DFT results

| Compound | Symmetry | Case | Method | Remark | Result |
|---|---|---|---|---|---|
| AlGa2Zr | P4/mmm | - | LDA | doubtful | mean carrier speed at the Fermi energy 6.944 10⁵ m/s |
| ordered In0.5Al0.5Sb | P4/mmm | - | BEEF-vdW | doubtful | mean carrier speed at the Fermi energy 8.073 10⁵ m/s |
| Cr3W | Fm-3m | - | HSE06 | doubtful | mean carrier speed at the Fermi energy 3.272 10⁵ m/s |
| ordered Ta0.5Nb0.5Au | P4/mmm | keeping the TaNbPd2 lattice | PBEsol | doubtful | mean carrier speed at the Fermi energy 4.430 10⁵ m/s |
| GaCoMn2 | P4/mmm | - | PBEsol | - | mean carrier speed at the Fermi energy 2.675 10⁵ m/s; spin polarization near E_F -10.69 %; max. atomic spin moment m_s 2.877 μB; orbital magnetic moment of the most magnetic element 0.016 μB |
| MgPt2In | P4/mmm | - | OFR2 | doubtful | mean carrier speed at the Fermi energy 9.359 10⁵ m/s |